First-principles data

We ran r2SCAN on La3RhSn (space group Amm2) and found that its main component Vzz of the EFG tensor at Rh is 18.8 ×10²¹ V/m², its (Vxx − Vyy)/Vzz at the Rh site is 0.54, its main component Vzz of the EFG tensor at Sn is -2.63 ×10²¹ V/m² and its (Vxx − Vyy)/Vzz at the Sn site is 0.58.